Q: What does DFT (r2SCAN) give for tetragonal ZnPt₃La₂Si₄ (P4̄m2, tetragonal)?
A: The unit-cell volume (10 atoms) is 183.1 Å³ and the volume per atom is 18.31 Å³.

Task: estimate the r2SCAN+rVV10 result for MnFeNi4Cu2N2 (I4/mmm) (remark: not the ground state).
Answer: unit-cell volume 210.5 Å³ and number of atoms in the cell 20

Task: estimate the GFN1-xTB (tight binding) result for SnGe7 (P-43m).
Answer: unit-cell volume 201.4 Å³, number of atoms in the cell 8 and volume per atom 25.18 Å³

Task: estimate the PET-OMat-S (machine-learned potential) result for monoclinic YCs₂SbTe₄ (P2/m, monoclinic).
Answer: unit-cell volume 324.0 Å³ and number of atoms in the cell 8

Task: estimate the TM result for orthorhombic Sr₃BaO₄ (Cmmm, orthorhombic).
Answer: unit-cell volume 291.8 Å³ and number of atoms in the cell 16

Task: estimate the EAM (force field) result for monoclinic Al₂Ti (P2/m, monoclinic).
Answer: unit-cell volume (Z = 2) 103.3 Å³

Task: estimate the r2SCAN+D3(BJ) result for C6F8O4 (P-1).
Answer: unit-cell volume (Z = 1) 214.2 Å³ and volume per atom 11.90 Å³

Q: What does DFT (LDA) give for Ge2SbAlSe5 (P3m1)?
A: The unit-cell volume is 197.4 Å³, the number of formula units Z is 1 and the volume per atom is 21.94 Å³.

Q: What does GFN1-xTB (tight binding) give for rhombohedral Mg₂Pb₅Se₂Te₅ (R3m, rhombohedral)?
A: The unit-cell volume (hexagonal axes, 42 atoms) is 1109 Å³ and the volume per atom is 26.40 Å³.

Task: estimate the hybrid DFT (HSE06) result for tetragonal AgRaSCl (P4/nmm, tetragonal).
Answer: unit-cell volume (Z = 2) 214.7 Å³

Q: What does DFT (PBE) give for RbIrS2 (R-3m)?
A: The unit-cell volume (hexagonal axes) is 257.3 Å³ and the number of atoms in the cell is 12.

Q: What does MACE-MPA-0 (machine-learned potential) give for tetragonal Sn₂CaBaO₆ (P4/mmm, tetragonal)?
A: The unit-cell volume is 140.4 Å³, the number of atoms in the cell is 10 and the volume per atom is 14.04 Å³.

Q: What does mBEEF give for trigonal Pt₃MoSi₅ (P3m1, trigonal)?
A: The unit-cell volume (Z = 1) is 143.0 Å³.

Task: estimate the DFT (r2SCAN) result for monoclinic Al₅Sb₂As₃ (Cm, monoclinic).
Answer: unit-cell volume 506.9 Å³ and number of formula units Z 2

Q: What does r2SCAN+rVV10 give for rhombohedral TcAg₂I₆ (R3̄, rhombohedral)?
A: The unit-cell volume (hexagonal axes, 27 atoms) is 891.8 Å³.

Task: estimate the hybrid DFT (HSE06) result for rhombohedral Pb₃GeO₈ (R3̄, rhombohedral).
Answer: unit-cell volume (hexagonal axes, 36 atoms) 412.5 Å³ and volume per atom 11.46 Å³

Q: What does Stillinger-Weber (force field) give for orthorhombic Zn₃S₂Se (Imm2, orthorhombic)?
A: The unit-cell volume is 252.2 Å³ and the number of formula units Z is 2.

Task: estimate the DFT (r2SCAN) result for trigonal Ir₂NiO₆ (P321, trigonal).
Answer: unit-cell volume 268.4 Å³ and number of atoms in the cell 27

Task: estimate the DFT (r2SCAN) result for triclinic Al₂W₂S₅O₃ (P1, triclinic).
Answer: unit-cell volume (Z = 1) 189.4 Å³

Task: estimate the DFT (PBE) result for tetragonal Cu₃MgS₄ (P4mm, tetragonal).
Answer: unit-cell volume 152.6 Å³ and number of formula units Z 1

Q: What does DFT (r2SCAN) give for tetragonal Mg₆SbPN₂ (I4/mmm, tetragonal)?
A: The unit-cell volume (40 atoms) is 615.2 Å³ and the volume per atom is 15.38 Å³.

Q: What does r2SCAN+rVV10 give for orthorhombic MgBa₂S₃ (Pnma, orthorhombic)?
A: The unit-cell volume is 656.9 Å³ and the number of formula units Z is 4.

Task: estimate the MACE-MPA-0 (machine-learned potential) result for stannite ZnAg₂SiS₄.
Answer: unit-cell volume 343.5 Å³, number of atoms in the cell 16 and volume per atom 21.47 Å³

Task: estimate the DFT (r2SCAN) result for cubic TlCuPtSc (F4̄3m, cubic).
Answer: unit-cell volume 278.9 Å³ and number of atoms in the cell 16

Q: What does optB88-vdW give for orthorhombic Zr₂InScC₄ (Cmmm, orthorhombic)?
A: The unit-cell volume is 212.2 Å³ and the number of formula units Z is 2.

Q: What does r2SCAN+U give for Zn3VO5 (P21)?
A: The unit-cell volume is 469.8 Å³ and the number of atoms in the cell is 36.

Task: estimate the r2SCAN+rVV10 result for monoclinic WCu₃Se₅ (Cm, monoclinic).
Answer: unit-cell volume 1467 Å³, number of formula units Z 8 and volume per atom 20.38 Å³

Task: estimate the hybrid DFT (HSE06) result for rhombohedral CuPtW₂Nb₄ (R3̄m, rhombohedral).
Answer: unit-cell volume (hexagonal axes) 392.8 Å³ and number of atoms in the cell 24

Q: What does DFT (r2SCAN) give for tetragonal ZnCu₂F₈ (P4/mcc, tetragonal)?
A: The unit-cell volume (Z = 2) is 258.7 Å³.

Q: What does DFT (r2SCAN) give for cubic MgY₆S₈ (Fm3̄m, cubic)?
A: The unit-cell volume (Z = 4) is 1327 Å³ and the volume per atom is 22.12 Å³.

Q: What does DFT (r2SCAN) give for trigonal Sc₃CuO₅ (P3m1, trigonal)?
A: The unit-cell volume is 909.4 Å³, the number of formula units Z is 8 and the volume per atom is 12.63 Å³.

Q: What does DFT (PBEsol) give for tetragonal BiZrSc (I4/mmm, tetragonal)?
A: The unit-cell volume (Z = 4) is 280.2 Å³ and the volume per atom is 23.35 Å³.